## NiAs-type ScTe
r2SCAN results
heat of formation: -1.34 eV atom⁻¹

## Ba2GaUO6 [Fm-3m]
r2SCAN+U results
heat of formation: -3.15 eV atom⁻¹